KMoAsCl2 [P-6m2] by LDA (remark: another spin order may be lower) => total magnetic moment 1.18 μB per formula unit
triclinic NiW2O7 [P-1] by r2SCAN+U+rVV10 => total magnetic moment 0.00 μB per formula unit
BaInGeH [P3m1] by HSE06 => total magnetic moment 0.00 μB per formula unit
orthorhombic La2Be2MnO7 [P2_12_12] by r2SCAN+U (remark: the magnetic order is undecided) => total magnetic moment 3.0 μB per formula unit
monoclinic U4Hf5P10 [C2/m] by r2SCAN => total magnetic moment 0.00 μB per formula unit
tetragonal Mn3Ir3Sn2 [P4mm] by PBEsol (remark: another spin order may be lower) => total magnetic moment 8.42 μB per formula unit
BaCoNiP2 [I-4m2] by r2SCAN => total magnetic moment 0.00 μB per formula unit
cubic K3BiO3 [I-43m] by HSE06 => total magnetic moment 0.00 μB per formula unit
B2 LaZn by r2SCAN => total magnetic moment 0.00 μB per formula unit
orthorhombic UBi2 [Pnma] by HSE12s (remark: another spin order may be lower) => total magnetic moment 2.08 μB per formula unit
rhombohedral TiMnO3 [R3c] by HSE06 => total magnetic moment 0.00 μB per formula unit
tetragonal CsLaF4 [P4/mmm] by r2SCAN => total magnetic moment 0.00 μB per formula unit
RbY3Zn4Te2 [R3m] by r2SCAN => total magnetic moment 0.00 μB per formula unit
triclinic C2H4N3S2Cl [P-1] by r2SCAN+D4 => total magnetic moment 0.00 μB per formula unit
hexagonal PbFe12O19 [P6_3/mmc] by HSE06 => total magnetic moment 20.00 μB per formula unit
orthorhombic BaSi2 by r2SCAN+rVV10 => total magnetic moment 0.00 μB per formula unit